| Compound | Symmetry | Method | Result |
|---|---|---|---|
| Mg2Be4CN2F2 | I4/mmm | DFT-r2SCAN | unit cell volume 195.4 Å³; number of atoms in the cell 22 |
| tetragonal CdTaNi2 | P4/mmm | SevenNet-l3i5 (machine-learned potential) | unit cell volume (Z = 1) 60.67 Å³ |
| cubic Ta6NiPt | Pm-3 | PET-OMat-S (machine-learned potential) | unit cell volume 135.8 Å³; number of atoms in the cell 8; volume per atom 16.97 Å³ |
| GeSiO4 | Pmma | SevenNet-0 (machine-learned potential) | unit cell volume 229.5 Å³; number of formula units Z 2 |
| BaAuIn2Ga | I4mm | DFT-r2SCAN | unit cell volume (Z = 2) 258.2 Å³ |
| Pt2AuZn7 | P3m1 | DFT-r2SCAN | unit cell volume (10 atoms) 162.7 Å³; volume per atom 16.27 Å³ |
| orthorhombic PbCdSiS4 | Pnma | r²SCAN+rVV10 | unit cell volume 675.1 Å³; number of atoms in the cell 28 |
| orthorhombic Fe2Ni | Cmme | optB86b-vdW | unit cell volume 132.4 Å³; number of atoms in the cell 12; volume per atom 11.03 Å³ |
| 3R-NbS2 | R3m | HSE06+D3(BJ) | unit cell volume (hexagonal axes, Z = 3) 162.8 Å³ |
| SnSi3Ge4C8 | Fmm2 | PET-OMat-S (machine-learned potential) | unit cell volume 766.5 Å³; number of atoms in the cell 64 |
| monoclinic Ca3Ag2F8 | P2/m | DFT-r2SCAN | unit cell volume (13 atoms) 235.3 Å³ |
| rhombohedral BaPbSSe | R3m | SevenNet-0 (machine-learned potential) | unit cell volume (hexagonal axes) 383.8 Å³; number of formula units Z 3; volume per atom 31.98 Å³ |